Simulation summary

## WSi3C4 [Amm2]
MACE-MPA-0 (machine-learned potential) results
cell volume V: 179.8 Å³
number of formula units Z: 2

## monoclinic HfVO4F [C2/m, monoclinic]
DFT (r2SCAN) results
cell volume V: 371.8 Å³
number of formula units Z: 4

## rhombohedral Mg2TiZrO6 [R3, rhombohedral]
DFT-PBE results
cell volume V (hexagonal axes): 340.8 Å³
number of formula units Z: 3
volume per atom: 11.36 Å³

## trigonal RbAcAu2Sb2 [P-3m1, trigonal]
r2SCAN+rVV10 results
cell volume V (6 atoms): 185.9 Å³

## trigonal Ge5Sn3 [P3m1, trigonal]
BLYP+SOC results
cell volume V: 245.6 Å³
number of atoms in the cell: 8
volume per atom: 30.70 Å³

## MnNi5 [Cmmm]
revTPSS results
cell volume V: 128.0 Å³
number of atoms in the cell: 12

## monoclinic Ni2CuTeS5 [Cm, monoclinic]
r2SCAN+D3(BJ) results
cell volume V (Z = 2): 298.3 Å³

## Al4TiO8 [C2/m]
DFT (r2SCAN) results
cell volume V: 264.4 Å³
number of formula units Z: 2

## triclinic Y4Al4O11 [P1, triclinic]
r2SCAN+rVV10 results
cell volume V (19 atoms): 201.4 Å³

## Ra2ThS6 [P42/nmc]
r2SCAN+rVV10 results
cell volume V (18 atoms): 504.7 Å³

## monoclinic Sr2Ti2SnO8 [C2/m, monoclinic]
MACE-MPA-0 (machine-learned potential) results
cell volume V: 372.6 Å³
number of atoms in the cell: 26
volume per atom: 14.33 Å³

## YIn2GaO6 [P-6m2]
PET-OMat-S (machine-learned potential) results
cell volume V: 135.6 Å³
number of atoms in the cell: 10

## monoclinic Ba2GaSe3 [C2/c, monoclinic]
DFT (r2SCAN) results
cell volume V: 1581 Å³
number of atoms in the cell: 48

## tetragonal CsAg5Te3 [P4_2/mnm, tetragonal]
DFT-PBE results
cell volume V (36 atoms): 1030 Å³

## trigonal TaWN2 [P-3m1, trigonal]
revTPSS results
cell volume V: 125.1 Å³
number of formula units Z: 3

## NaBaCePO6 [F-43m]
DFT-PBEsol results
cell volume V: 500.8 Å³
number of formula units Z: 4

## cubic BiPdSe [P2_13, cubic]
DFT (r2SCAN) results
cell volume V (Z = 4): 274.2 Å³

## triclinic Sn3PbGe4Si4 [P1, triclinic]
PET-MAD-S 1.6 (machine-learned potential) results
cell volume V (12 atoms): 310.1 Å³

## hexagonal Th2IrTe [P6_3/mmc, hexagonal]
r2SCAN+rVV10 results
cell volume V: 233.6 Å³
number of formula units Z: 2

## Sr2CdSe3 [Immm]
r2SCAN0 results
cell volume V: 335.9 Å³
number of formula units Z: 2

## cubic Tl3TaSe4 [I-43m, cubic]
DFT-PBE results
cell volume V (Z = 2): 525.1 Å³

## orthorhombic Ti5Sn [Cmcm, orthorhombic]
DFT (r2SCAN) results
cell volume V: 859.7 Å³
number of atoms in the cell: 48
volume per atom: 17.91 Å³

## orthorhombic Nb2MoPt [Ama2, orthorhombic]
DFT (r2SCAN) results
cell volume V: 266.9 Å³
number of atoms in the cell: 16
volume per atom: 16.68 Å³

## tetragonal Cs2BaF4 [I4/mmm, tetragonal]
DFT (r2SCAN) results
cell volume V: 380.9 Å³
number of atoms in the cell: 14